When C₁₈H₆Mn₃O₁₂ [P2₁/c, #14] is calculated with r2SCAN+rVV10, the nearest neighbours (H–C) is 1.08 Å, the nearest neighbours (C–O) is 1.25 Å, the nearest neighbours (C–C) is 1.38 Å and the nearest neighbours (Mn–O) is 2.06 Å.